Within HSE06, NaSiAsTe (Pca21) is found to have a theoretical direct band gap of 2.38 eV. Within HSE06, interstitial Rh in delafossite AgRhO2 (R-3m) is found to have a (-1/0) thermodynamic transition level above the valence band edge of 1.16 eV and a (-1/0) thermodynamic transition level below the conduction band edge of 0.95 eV. orthorhombic La4RhSn8 (Pmm2) was studied in r²SCAN, where its plasma energy ħω_p equals 3.22 eV, its square root of the mean-square Fermi velocity equals 4.75 ×10⁵ m/s, its product of resistivity and mean free path equals 24.1 ×10⁻¹⁶ Ω m², its smallest intraband plasma frequency equals 1.50 eV, its plasma frequency along the direction where it is highest equals 4.07 eV and its ρ_0λ along the best axis equals 15.3 ×10⁻¹⁶ Ω m². monoclinic K2DyTmSe4 (P2/m) was studied in r2SCAN+rVV10 (remark: 4f levels left out), where its hull distance equals 1 meV/atom and its density equals 5.38 g/cm³. Within r2SCAN+rVV10, rhombohedral CaYbSbI (R3m) is found to have an atomic volume of 33 Å³ per atom. Within r2SCAN+rVV10, Fm-3m Ag(110) on Immm LiC(112), fit 4 (remark: this method failed a lab check: work of separation) is found to have an ideal work of separation (W_sep) of 0.782 J m-2. Within r²SCAN, MnNi7Bi2As2 (I4/mmm) is found to have a N(E_F) of 0.50 per eV per atom. orthorhombic MgAg6Zn6 (Immm) was studied in r²SCAN, where its bandwidth of hyperbolic dispersion equals 0.00 eV and its average imaginary part of the interband relative permittivity (800–2500 nm) equals 48. Within r²SCAN, trigonal BaRhSbO6 (P312) is found to have a Rh spin moment magnitude (with SOC) of 0.91 μB. monoclinic YbTcSi2O7 (C2) was studied in r²SCAN, where its electron effective mass for density of states calculations equals 13 mₑ, its electron effective density of states (Nc) at 300 K equals 1.2e+21 per cm³, its energy difference from the first conduction band to the next with the same spin equals 0.55 eV, its m_h* (DOS) equals 29 mₑ, its valence band effective density of states N_v at 300 K equals 3.8e+21 per cm³ and its separation of the two highest valence bands in the VBM spin channel equals 0.35 eV. Within r2SCAN+U, orthorhombic LaYTi2O6 (Pmc21) is found to have an antiferromagnetic transition temperature of 54 K, a magnetic ordering temperature in the mean-field approximation of 73 K, an asymptotic Curie temperature of 45 K, a magnon energy bandwidth of 66 meV and a maximum magnon velocity of 6.0 km/s. orthorhombic LaNi4Si (130) (Cmmm) (spin-paired calculation) was studied in r²SCAN, where its WF equals 3.9 eV. tantalum/zinc telluride (001) was studied in r²SCAN, where its interfacial energy equals 0.848 J m-2. Within r2SCAN+rVV10, orthorhombic BaY2Te4 (Pnma) is found to have a hull distance of 0.0 meV/atom, a cohesive energy E_c of 4.84 eV atom⁻¹, a density of 5.54 g/cm³ and a SOC-corrected formation energy of -1.841 eV atom⁻¹. Pm-3m NbIr3 (100) grown on P4/nmm tungsten trioxide (001) was studied in r2SCAN+rVV10, where its shortest nearest-neighbor distance across the interface equals 2.17 Å and its interfacial dipole energy equals -0.92 eV. Within r²SCAN, monoclinic Na2Er2B2TeO10 (P21/c) is found to have an rms vibrational amplitude of Na in the a direction at 298 K of 0.122 Å, a root-mean-square displacement of sodium atoms along b at 298 K of 0.119 Å, a square root of the c-axis mean-square displacement (MSD) of Na at 298 K of 0.142 Å, an rms vibrational amplitude of Er in the a direction at 298 K of 0.066 Å, a root-mean-square displacement of erbium atoms along b at 298 K of 0.063 Å and a square root of the c-axis mean-square displacement (MSD) of Er at 298 K of 0.062 Å. hexagonal DyCdGa (P-62m) was studied in r²SCAN, where its electrical resistivity along the a axis at 300 K equals 80 μΩ-cm and its ρ (I ∥ c) at 300 K equals 24 μΩ-cm. rhombohedral Nb7Ni (R-3m) (uniaxial strain ∥ [11-20]: -0.5%) was studied in r²SCAN, where its mean lateral strain ε_lat equals 0.181 %. cubic Ti2NiAg (Fm-3m) (same cell size and shape as Sc2NiAg) was studied in LDA, where its total magnetic moment per atom equals 0.0 μB per atom. Within HSE06 + spin-orbit coupling, hole transport in hexagonal BaAl(BO3)F2 (P-62c) (remark: The holes are so heavy that they may hop rather than move in bands, which the calculation assumes) is found to have a S (600 K, doping 1e+18 cm⁻³) of 850 μV/K, a S (600 K, doping 1e+19 cm⁻³) of 652 μV/K, a S (600 K, doping 1e+20 cm⁻³) of 453 μV/K and a S (600 K, doping 1e+21 cm⁻³) of 254 μV/K. Within r2SCAN+rVV10, antimony-121 Mössbauer spectra of monoclinic Tl3YSb2Se6 (C2/m) is found to have a Sb isomer shift relative to InSb of -7.85 mm/s, a quadrupole coupling eQV_zz at the Sb site of 0.76 mm/s, a zz component of the Sb electric-field-gradient tensor in its principal axis system of -1.73 ×10²¹ V/m² and an asymmetry parameter η of the Sb EFG tensor of 0.09. tetragonal Ag3Cu (P4/mmm) was studied in r²SCAN, where its unit cell dimension a equals 2.860 Å, its unit-cell edge length c equals 7.760 Å, its density equals 10.13 g/cm³ and its mean NN distance equals 2.733 Å. orthorhombic Y5Fe2Se2 (Cmcm) was studied in r²SCAN, where its largest spin magnetic moment in an atom-centered sphere equals 2.30 μB. C_O in rhombohedral Al3O3N (R-3m) was studied in r2SCAN with HSE06 band edges (remark: further charges may be stable), where its (0/+1) thermodynamic transition level above the valence band edge equals 2.38 eV, its (0/+1) thermodynamic transition level below the conduction band edge equals 3.48 eV, its (-1/0) thermodynamic transition level above the valence band edge equals 2.42 eV, its (-1/0) thermodynamic transition level below the conduction band edge equals 3.44 eV, its (-2/-1) thermodynamic transition level above the valence band edge equals 4.07 eV and its (-2/-1) thermodynamic transition level below the conduction band edge equals 1.78 eV. Within HSE06 + spin-orbit coupling, hole transport in monoclinic BaAs2F8 (C2/m) is found to have a S (600 K, doping 1e+18 cm⁻³) of 777 μV/K, a S (600 K, doping 1e+19 cm⁻³) of 579 μV/K, a S (600 K, doping 1e+20 cm⁻³) of 381 μV/K and a S (600 K, doping 1e+21 cm⁻³) of 185 μV/K. monoclinic Ca4AcO(BO3)3 (Cm) was studied in r²SCAN, where its theoretical energy band gap equals 4.7 eV. Tl_Si in silicon-oxygen glass (33.3 at.% Si and 66.7 at.% O) (averaged over sites, E_F = E_VBM, μ_Tl from hcp Tl and μ_Si from elemental Si) was studied in r²SCAN (remark: the same calculation in HSE06 failed its lab check; a learned potential made the glass), where its ΔE_f (charge state 0) equals 9.63 eV, its ΔE_f (charge state -1) equals 10.94 eV and its ΔE_f (charge state -2) equals 16.35 eV. Within PET-MAD-S 1.6 (machine-learned potential), rhombohedral In2Au3Sb5 (R3m) is found to have a softest optical mode frequency at q = 0 (negative if unstable) of 14.88 1/cm. Within r²SCAN, tetragonal As2O2Se (I4/mmm) (remark: doubtful) is found to have an E_form of -0.4 eV atom⁻¹. Ni2P3O10 (P21/m) was studied in r2SCAN+U, where its C46 equals 1.4 GPa. rhombohedral K3Na3ScCl8 (R-3m) was studied in HSE06, where its magnitude of the largest Sc magnetic moment within atomic spheres equals 0.69 μB. Within r2SCAN+rVV10, orthorhombic K2BeVSe4 (Fddd) is found to have a V magnetic moment of 1.08 μB and a Se magnetic moment of -0.04 μB.